* WHfO4 [Cmmm]: revPBE unit cell volume (12 atoms) 148.6 Å³, volume per atom 12.39 Å³